Formula	Space group	Method	Cell volume V (24 atoms) [Å³]
Zn3SO2	Cmc2_1	PBE	350.1